According to DFT-r2SCAN, Mn3B [R-3m] has a magnetic moment of 0.00 μB per formula unit.